compound; space group; theory; vibrational contribution to the free energy at 50 K [meV/atom]; vibrational contribution to the free energy at 100 K [meV/atom]; vibrational contribution to the free energy at 200 K [meV/atom]; vibrational contribution to the free energy at 298 K [meV/atom]; vibrational contribution to the free energy at 600 K [meV/atom]; vibrational contribution to the free energy at 1000 K [meV/atom]
Er2(SeO3)3; P-1; r²SCAN; 65; 63; 50; 30; -67; -251
BaYInO4; P21/c; r²SCAN; 51; 48; 36; 14; -91; -288
NiSn(PO4)2; P21/m; r2SCAN+U; 92; 90; 84; 71; 0.0; -146
MgP6N12H4; Cmce; r²SCAN; 150; 149; 146; 138; 92; -15
SrW2O6; C2/m; r2SCAN+U; 66; 64; 52; 34; -60; -238
Ti(N3)Cl3; P-1; r2SCAN+rVV10; 73; 69; 54; 31; -76; -273
CrF4; C2/c; r2SCAN+U+rVV10; 64; 62; 52; 34; -57; -233